r2SCAN predicts that WTa₃C₃ in R3m has a unit cell volume (hexagonal axes) of 252.2 Å³ and a number of formula units Z of 3.
PBEsol predicts that Al₅CoW in P4/mmm has a unit cell volume (Z = 1) of 103.1 Å³.